Computed values

1. Ca-Zn-Al compound Ca3Zn3Al2 in Pnma: r2SCAN meta-GGA formation energy -0.29 eV atom⁻¹
2. La2Pd3AuAl4 in P-4m2: r2SCAN meta-GGA free-carrier plasma energy without interband screening 4.36 eV, smallest principal value of unscreened ħω_p 3.12 eV, first (lowest) plasmon energy 12.27 eV, −Re(ε)/Im(ε) at a wavelength of 633 nm 0.71, solar absorptance of an opaque sample 34 %, T_vis of a 10 nm film 36 %
3. Mg2Ge3O8 in C2/m: r2SCAN meta-GGA volume 10.3 A^3/atom
4. Hf-Mo-Al compound Hf3MoAl8 in R3m: r2SCAN meta-GGA mean net atomic charge of Hf from Bader analysis 0.97 e, mean net atomic charge of Mo from Bader analysis -0.52 e, mean net atomic charge of Al from Bader analysis -0.30 e
5. LiLaBi2 in P4/nmm: r²SCAN+rVV10 avg. Bader vol. (Li) 3.9 Å³, avg. Bader vol. (La) 25.0 Å³, avg. Bader vol. (Bi) 42.0 Å³
6. La-Y-Pt compound La3YPt8 in R3m: r2SCAN meta-GGA formation energy -1.16 eV atom⁻¹
7. tungsten molybdenum telluride W3MoTe8 in P6_3/mmc, temperature: 900, bands: hse06, carriers: electrons, doping: 19: strained cells' levels (r²SCAN, without spin-orbit coupling) deformation potential constant E1 for electrons 1.8 eV
8. Sr-Pd-Al compound SrPdAl6 in P4/mmm: r2SCAN meta-GGA Im ε_inter at ħω = 3 eV 17, Im ε_inter at ħω = 5 eV 4.5
9. double perovskite Ca2InNbO6 (010), top layer O, then O and Ca, from the bulk band edges: r2SCAN meta-GGA valence band maximum below the vacuum level 7.09 eV
10. rock-salt quicklime: DFT-LDA Hill shear modulus 86.37 GPa, VRH Young's modulus 211.6 GPa, C11 259.1 GPa, C12 62.67 GPa, C44 79.27 GPa; vs lab value: shear modulus 81.12 GPa (rock salt, single crystal, 298 K, Hill average from single-crystal constants, ultrasonic pulse), Young's modulus 200 GPa (ceramic), C11 224 GPa (cubic), C12 60 GPa (lime, single crystal, 298 K), C44 81 GPa (NaCl type, single crystal, 298 K)
11. scandium gallium nitride ScGaN2 in Cm: HSE06 hybrid DFT (remark: without LO-TO splitting) highest-frequency Γ mode without LO–TO splitting 713 cm-1
12. AlPSiS in P3m1, atomically thin sheet, 1 ML: HLE16 (remark: doubtful) valence band maximum below the vacuum level 7.62 eV
13. strontium copper chromium sulfide SrCuCrS3 in P2_1/m, neutral vacant Sr site, 24-atom host supercell: PBEsol+DMFT long-time d-shell moment in the paramagnet (maximum over sites) 3.129 Bohr magnetons, largest instantaneous d-shell magnetic moment 3.349 Bohr magnetons
14. K6Co2O7 in P21/c, (10-2) surface, ending in O over K: r²SCAN+U energy of occupied surface states above the valence band maximum 0.14 eV, average surface stress (fxx + fyy)/2 (positive in tension) 0.5 N/m
15. TiTa3B8 in P6/mmm: r2SCAN meta-GGA calculated band gap 0.00 eV
16. Rb4SiSe4 in P4_2/nmc: r²SCAN+rVV10 shifted to the HSE06 gap long-wavelength index of refraction 1.95, electronic dielectric constant 3.80, 589 nm refractive index 2.03, optical birefringence (λ → ∞) 0.015, optical anisotropy Δn (589 nm) 0.018, Abbe no. 16
17. Mg-Gd-In compound Mg2Gd3In in Cmmm: DFT (PBEsol) D(E) averaged from about 0.2 eV below to about 0.2 eV above EF 0.981 states/eV per atom, spin polarization ratio near the Fermi energy -24.44 %, max. atomic spin moment ms 6.930 Bohr magnetons
18. 6H-barium ruthenate in P6_3/mmc, at 600 kelvin: r2SCAN meta-GGA (remark: metallic, and in good metals electrons carry most of the heat; the lattice part leaves out scattering by electrons, so may be too high) κL along a 1.6 W/(m K), b-axis lattice thermal conductivity 1.6 W/(m K), κ_lat (c axis) 1.5 W/(m K)
19. β-molybdenum disilicide, H interstitial, at the allowed chemical potentials that minimize its formation energy: r²SCAN with HSE06 band edges formation energy at the VBM for charge state +1 2.30 eV, formation energy at the VBM for charge state 0 2.84 eV, formation energy at the VBM for charge state -1 4.01 eV
20. zirconium titanium carbide Zr2Ti2C3 in C2/m: r2SCAN meta-GGA formation energy -0.98 eV atom⁻¹
21. C12H16FeN2O8 in P-1: r²SCAN+rVV10 effective mass of holes at 18° to the ab-plane normal 16 m0
22. Ti2NbCd3 in Amm2: r2SCAN meta-GGA volume 19.2 A^3/atom
23. Ho4NiGa12 in Im-3m, (110) surface, ending in 2 Ga over Ho2NiGa2: r2SCAN meta-GGA work function 4.38 eV
24. Al17O21N3 in P1, Si on Al's site, site 1a at 0.65 0.66 0.68: r²SCAN with HSE06 band edges (remark: further charges may be stable) unpaired electron number in the q = +1 state 0.00, unpaired electron number in the q = 0 state 1